compound, symmetry, theory, result
trigonal CrTe (chromium telluride), "P-3m1, trigonal", r2SCAN+rVV10, cell volume (4 atoms) 116.2 Å³; volume per atom 29.05 Å³
trigonal AlMnSiPS3, "P3m1, trigonal", r2SCAN+rVV10, cell volume 140.3 Å³; number of atoms in the cell 7; volume per atom 20.04 Å³
tetragonal Al-Pd-Zn compound Al2Pd3Zn, "P4/mmm, tetragonal", DFT-HSE06, cell volume (Z = 1) 85.27 Å³
SrLi2SiTe4, I222, DFT-r2SCAN, cell volume (Z = 2) 484.7 Å³
InPO4, P6222, DFT-r2SCAN, cell volume (Z = 3) 326.6 Å³
BaCuIn3, Pm-3m, SevenNet-0 (machine-learned potential), cell volume 143.1 Å³; number of atoms in the cell 5; volume per atom 28.61 Å³
tetragonal W-Pt compound WPt3, "I4/mmm, tetragonal", MACE-MPA-0 (machine-learned potential), cell volume 124.2 Å³; number of atoms in the cell 8
tetragonal Al2Co2IrFeTi2, "P-4m2, tetragonal", SevenNet-l3i5 (machine-learned potential), cell volume (Z = 1) 103.4 Å³
V6CrMo4In, Imm2, SevenNet-l3i5 (machine-learned potential), cell volume 351.6 Å³; number of formula units Z 2; volume per atom 14.65 Å³
InGa3P3Sb, P3m1, DFT (LDA), cell volume 183.0 Å³; number of atoms in the cell 8
triclinic LiLa2CrO6 (lithium lanthanum chromium oxide), "P-1, triclinic", r2SCAN+U, cell volume 277.8 Å³; number of formula units Z 2; volume per atom 13.89 Å³
hexagonal Ca-Cu compound CaCu5, "P6/mmm, hexagonal", DFT-PBEsol, cell volume (6 atoms) 86.84 Å³
monoclinic TaI3Br, "C2/m, monoclinic", DFT-HSE06, cell volume 817.2 Å³; number of atoms in the cell 20; volume per atom 40.86 Å³
Ti2CoPtSi2, P21/m, MACE-MPA-0 (machine-learned potential), cell volume 169.3 Å³; number of formula units Z 2; volume per atom 14.11 Å³
alpha-cristobalite SiO2, "P4_12_12, tetragonal", CHGNet 0.3.0 (machine-learned potential), cell volume 186.3 Å³; number of atoms in the cell 12; volume per atom 15.53 Å³
cubic Rh-Cd-Sn compound Rh2CdSn, "Fm-3m, cubic", DFT-PBEsol, cell volume (16 atoms) 258.2 Å³
InP, Cmc21, DFT-PBEsol, cell volume (8 atoms) 203.1 Å³; volume per atom 25.38 Å³
Ag2CdSiSe2S2, C2, r2SCAN+rVV10, cell volume 374.9 Å³; number of formula units Z 2
cubic Sr-Ca-Hg compound SrCaHg2, "Fm-3m, cubic", DFT-PBEsol, cell volume 447.8 Å³; number of atoms in the cell 16
orthorhombic Si3O4, "Pbam, orthorhombic", DFT-PBEsol, cell volume 140.5 Å³; number of atoms in the cell 14
hexagonal Ti-Ni-Pd compound Ti4Ni3Pd9, "P-6m2, hexagonal", DFT-r2SCAN, cell volume (Z = 1) 224.0 Å³; volume per atom 14.00 Å³
monoclinic Pt-In-Bi compound Pt2InBi2, "P2_1/m, monoclinic", DFT-r2SCAN, cell volume (10 atoms) 250.8 Å³
hexagonal LaRhPt3B (lanthanum rhodium platinum boride), "P6/mmm, hexagonal", DFT-r2SCAN, cell volume 198.0 Å³; number of formula units Z 2
orthorhombic Tc2Si (technetium silicide), "Pnma, orthorhombic", DFT-r2SCAN, cell volume 162.4 Å³; number of atoms in the cell 12; volume per atom 13.53 Å³